Computed values

r2SCAN run on Mg₂Cd₂InAsSe₄ in R3m finished: cell volume V (hexagonal axes) = 833.7 Å³, number of formula units Z = 3
r2SCAN run on PdGa₂Al in Cmcm finished: cell volume V = 260.8 Å³, number of atoms in the cell = 16
r2SCAN run on Pb₈Se₃S₅ in P2/m finished: cell volume V (16 atoms) = 443.7 Å³, volume per atom = 27.73 Å³
r2SCAN run on RbK₃Cu₁₂Se₈ in Pm finished: cell volume V (24 atoms) = 477.1 Å³
r2SCAN+rVV10 run on Zn₅O₄ in I4̄ finished: cell volume V (18 atoms) = 208.6 Å³
r2SCAN run on TiTaPtAl5 in P4/mmm finished: cell volume V = 124.5 Å³, number of atoms in the cell = 8, volume per atom = 15.56 Å³
r2SCAN+D3(BJ)-ATM run on MgZn₃Sn₂O₈ in R3̄m finished: cell volume V (hexagonal axes) = 478.0 Å³, number of formula units Z = 3
HSE06 run on BaPdAgIn in R3m finished: cell volume V (hexagonal axes) = 333.3 Å³, number of formula units Z = 3
PBE run on o-LiBH₄ finished: cell volume V = 214.1 Å³, number of formula units Z = 4
r2SCAN+U run on K₂MnPdF₆ in P4/mmm finished: cell volume V (Z = 1) = 151.1 Å³
r2SCAN run on Mn₃Co in Pmmn finished: cell volume V = 81.77 Å³, number of atoms in the cell = 8
HSE06 run on RbTlBi₂O₄ in C2 finished: cell volume V (16 atoms) = 372.2 Å³